Calculations on TaS2BrCl (space group P-1) with r2SCAN+rVV10 yield a unit cell volume (Z = 2) of 229.8 Å³ and a volume per atom of 22.98 Å³.